* BaCdOPo (P6₃mc): r2SCAN+rVV10 unit-cell volume 232.2 Å³, number of formula units Z 2
* CaCo₃B₂ (calcium cobalt boride) (P6/mmm): r²SCAN unit cell volume 63.30 Å³, number of formula units Z 1
* antifluorite sodium telluride: r2SCANh volume of the unit cell (Z = 4) 385.7 Å³
* YCuAs2 (P4/nmm): r²SCAN unit-cell volume 149.8 Å³, number of atoms in the cell 8
* Na₆In₂As₃P (Cm): PBEsol unit cell volume 606.2 Å³, number of atoms in the cell 24
* Mg₃Y₃Rh₂Zn intermetallic (P-62m): PET-OMAD-S (machine-learned potential) conventional cell volume 184.9 Å³, number of atoms in the cell 9
* Ti₂NbNi₂Al₅ intermetallic (P4/mbm): r²SCAN unit-cell volume (Z = 2) 294.0 Å³, volume per atom 14.70 Å³
* Fe₃NiB₂ (iron nickel boride) (Fmm2): PBEsol cell volume V 207.9 Å³, number of formula units Z 4
* HfWF₃ (hafnium tungsten fluoride) (Pmmm): r²SCAN volume of the unit cell 95.65 Å³, number of formula units Z 1
* La₂NiCuGe₂ (lanthanum nickel copper germanide) (P-6m2): PET-OMat-S (machine-learned potential) unit cell volume 130.6 Å³, number of atoms in the cell 6
* Ba₂Pd₃P (barium palladium phosphide) (Pmm2): PET-OMat-S (machine-learned potential) unit-cell volume (Z = 1) 156.2 Å³
* Ba₂MnTiS₆ (barium manganese titanium sulfide) (R-3m): r²SCAN conventional cell volume (hexagonal axes, 60 atoms) 1347 Å³
* ScPdAuSn (F-43m): HSE06 unit cell volume 294.8 Å³, number of atoms in the cell 16
* delafossite CuRhO2 (R-3m): PET-OMAD-S (machine-learned potential) unit cell volume (hexagonal axes) 138.1 Å³, number of atoms in the cell 12, volume per atom 11.51 Å³
* YSc₂Zr₃N₆ (yttrium scandium zirconium nitride) (C2/m): r²SCAN unit cell volume (24 atoms) 293.0 Å³
* Li₃Au intermetallic (Fm-3m): PET-OMAD-S (machine-learned potential) cell volume 239.9 Å³, number of atoms in the cell 16